Simulation summary

Within r²SCAN, Hf₂Ni₂Pd₂InAl (No. 115) is found to have a unscreened plasma energy of free electrons of 4.34 eV, a lowest plasmon of 13.99 eV, a sunlight absorbed by an opaque piece of 45 %, a daylight through a 10 nm film of 37 %, a width of hyperbolic range of 0.00 eV and a mean interband ε2 from 800 to 2500 nm of 32.